According to PBEsol, Ga$_2$SbBi (I-42d) has a lowest ω$_{opt}$(Γ) (< 0 if imaginary) of 35.91 cm-1.
At the r2SCAN+rVV10 level, C₁₀H₁₄DyN₃O₁₀ (P-1) (remark: 4f levels left out) shows a theoretical E$_g$ (direct) of 2.53 eV.
According to r2SCAN with HSE06 band edges, P vacancy in InAl3P4 (P-43m) has a number of unpaired electrons per defect of charge +3 of 0.00, a number of unpaired electrons per defect of charge +1 of 0.00, a number of unpaired electrons per defect of charge 0 of 1, a number of unpaired electrons per defect of charge -1 of 0.00 and a number of unpaired electrons per defect of charge -2 of 1.
At the r2SCAN level, a (012) slab of bismuth scandium oxide BiScO$_4$ (Pca2$_1$) shows a surface ionization energy (IE) calculated with a semilocal XC functional of 7.45 eV and a surface semilocal EA of 5.92 eV.
At the r2SCAN+rVV10 level, ReOBr4 (I4/m) shows a 5d orbital population per Re atom (occupied states) of 4.7, an occupied Re 5d band center relative to the Fermi level of -4.40 eV, a 2p orbital population per O atom (occupied states) of 4.7, an occupied O 2p band center relative to the Fermi level of -5.76 eV, a 4p orbital population per Br atom (occupied states) of 5.2 and an occupied Br 4p band center relative to the Fermi level of -2.31 eV.
According to r2SCAN, SnP2N4 (Cmm2) (at 600 K) has a median mean free path of heat carriers of 110 nm, a median group velocity of heat-carrying phonons of 3.6 km s⁻¹ and a median relaxation time of heat-carrying phonons of 27 ps.
At the r2SCAN level, a (211) slab of Gd-Co-Al compound GdCoAl$_4$ (Pmma) shows a specific surface energy of 1.49 J/m².
At the r2SCAN with HSE06 band edges level, As on Hf's site in HfO2 (Pca21) shows a (1+/1-) charge transition level above the VBM of 2.39 eV and a (1+/1-) charge transition level below the CBM of 3.69 eV.
According to r2SCAN, the Sr-Ca-Pd-Sn compound Sr$_2$CaPd$_4$Sn$_3$ (P-4m2) has a nearest-neighbour Pd–Sn distance of 2.64 Å, a nearest-neighbour Ca–Pd distance of 2.82 Å and a nearest-neighbour Sr–Pd distance of 3.46 Å.
According to r2SCAN, the gallium tin antimonide GaSnSb (P-3m1) has a lowest ω$_{opt}$(Γ) (< 0 if imaginary) of 32.34 cm-1.
According to r2SCAN, the Mössbauer hyperfine parameters of 189Os in potassium cadmium osmium oxide K$_3$Cd$_2$OsO$_6$ (C2/m) has a δ(Os) relative to the ¹⁸⁹Ir source of -0.12 mm/s.
According to r2SCAN, the Hf-Pt-Pd compound Hf$_4$PtPd (P4/mmm) (uniaxial [001] strain of +2.4%) has a DOS near E$_F$ (about ±0.2 eV) of 0.568 states/eV per atom and a tension-positive uniaxial stress of 1.782 GPa.
At the r2SCAN+rVV10 level, Cs3CdBr5 (I4/mcm) shows a single-axis rms displacement u$_{rms}$ (Cs, 0 K) of 0.053 Å, a single-axis rms displacement u$_{rms}$ (Cd, 0 K) of 0.049 Å and a single-axis rms displacement u$_{rms}$ (Br, 0 K) of 0.061 Å.
According to r2SCAN+rVV10, the rubidium potassium platinum selenide RbKPtSe$_2$ (Imm2) has a hull distance of 6 meV per atom, a cohesive energy of 3.71 eV per atom, a crystal density of 5.74 g/cm³ and a ΔH$_f$ (incl. SOC) of -1.038 eV per atom.
According to r2SCAN+rVV10 shifted to the HSE06 gap, the rubidium potassium silver bromide Rb$_3$K$_4$AgBr$_8$ (C2/m) has a refractive index n (λ → ∞) of 1.66, a high-frequency dielectric constant ε$_∞$ of 2.75, a RI at 589 nm of 1.68, a Δn (long-wavelength limit) of 0.011, a birefringence at 589 nm of 0.013 and a ν$_d$ of 35.
According to r2SCAN+U, GaB4O6N (F-43m) (no spin) has a crystal density of 3.95 g/cm³.
At the r2SCAN+rVV10 level, CuNiC$_4$N$_4$ (Cmcm) shows an EFG V$_{zz}$ (Cu) of -6.07 ×10²¹ V/m², a η of the EFG at Cu of 0.27, a magnitude of the Cu quadrupole coupling constant of 32.3 MHz, a position of the highest-frequency peak in the copper NQR spectrum of 16.3 MHz, an EFG V$_{zz}$ (Ni) of -6.66 ×10²¹ V/m² and a η of the EFG at Ni of 0.27.
At the r2SCAN with spin–orbit coupling level, conduction electrons in B1 HoP (remark: The undoped crystal's own electrons and holes change the coefficient by 10 μV/K or more up to 10²⁰ per cm³ at 300 K, up to 10²⁰ at 600 K and up to 10²¹ at 900 K, and the second set's often at heavier doping and lower temperature too. Those values hang on the overlap, and on giving electrons and holes the same relaxation time. r2SCAN can close a real gap. In the DFT code and without spin-orbit coupling, HSE06 gives these bands no gap) shows a Seebeck coefficient α for a doping density of 1e+18/cm³ at 600 K of -9 μV K⁻¹, a Seebeck coefficient α for a doping density of 1e+19/cm³ at 600 K of -9 μV K⁻¹, a Seebeck coefficient α for a doping density of 1e+20/cm³ at 600 K of -11 μV K⁻¹ and a Seebeck coefficient α for a doping density of 1e+21/cm³ at 600 K of -26 μV K⁻¹.
According to r2SCAN with spin–orbit coupling, conduction electrons in CsSbS$_2$ (P2$_1$/c) has a peak τ-scaled power factor σS²/τ at 300 K of 11 ×10¹⁰ W/(m K² s), a peak τ-scaled power factor σS²/τ at 600 K of 17 ×10¹⁰ W/(m K² s) and a peak τ-scaled power factor σS²/τ at 900 K of 21 ×10¹⁰ W/(m K² s).
At the r2SCAN+rVV10 level, a (101) slab of BeSiSb$_2$ (I-42d) (a half-occupied layer of Sb termination above Be) shows a theoretical band gap energy at the crystal face of 0.32 eV.
According to r2SCAN with spin–orbit coupling, V6Mo5Fe (Immm) has a magnetocrystalline anisotropy constant of 0.069 MJ/m³ and a magnetocrystalline energy of 0.072 meV per magnetic atom.
At the r2SCAN+rVV10 level, the rubidium cadmium bromide Rb$_4$CdBr$_6$ (R-3c) shows an electron effective mass m$_n$* (density of states) of 0.45 m0, an effective density of states in the conduction band at 300 K of 7.5e+18 cm⁻³, a CB1–CB2 separation of 0.66 eV, a valence-band hole effective mass of 7.3 m0, a valence-band density-of-states effective mass of 13 m0 and a VB effective density of states at 300 K of 1.2e+21 cm⁻³.
According to PBEsol, MnB$_2$GeO$_6$ (R-3) (AFM, alternating (10-11) planes) has a V/N of 9.1 Å³/atom.
At the optB86b-vdW level, the Sc-Rh-Ni compound Sc$_2$RhNi (P4/mmm) shows an E$_{form}$ of -0.77 eV per atom.
According to r2SCAN with HSE06 band edges, neodymium replacing indium in indium nitride InN (F-43m) (at the chemical potentials of the host's decomposition phases) has a formation energy with the Fermi level at midgap of 0.83 eV.
According to r2SCAN with spin–orbit coupling, the cesium uranium oxide Cs$_2$UO$_4$ (I4/mmm) has an intrinsic S at 900 K of 761 μV K⁻¹.
At the r2SCAN-L level, CsRbSn2O3 (R-3m) (+3.6% shear strain between [1-100] and [0001]) shows a theoretical lowest direct band-gap energy E$_{dir}$ of 1.294 eV.
According to r2SCAN+rVV10, the lanthanum beryllium antimonide La$_2$BeSb$_4$ (P-4m2) has an Im ε$_{inter}$ at ħω = 3 eV of 14 and an Im ε$_{inter}$ at ħω = 5 eV of 9.3.
According to r2SCAN+rVV10, R-3c TeO3(10-11) on P42/mnm MgTa2O6(100) has a work of interfacial separation of 2.37 J/m², a shortest interfacial contact distance of 1.89 Å and an interface dipole potential step ΔV of 1.59 eV.
According to r2SCAN with HSE06 band edges, interstitial Cu in YCuS2 (Pnma) (in the growth that favours it most) has a formation energy with the Fermi level at midgap of 0.62 eV.
According to r2SCAN with HSE06 band edges, Nb on U's site in UO3 (Pm-3m) (remark: further charges may be stable; The perfect crystal gains by a distortion that a defect or a carrier set off in another calculation, so it is probably unstable at 0 K, and these numbers are for the undistorted form) has a (2+/1-) charge transition level above the VBM of 1.04 eV and a (2+/1-) charge transition level below the CBM of 2.20 eV.
At the HSE06 level, MnRhPtSn (F-43m) shows a DOS near E$_F$ (about ±0.2 eV) of 0.508 states/eV per atom, a spin polarization near the Fermi level of -41.42 % and a maximum site-projected spin moment of 4.390 μ_B.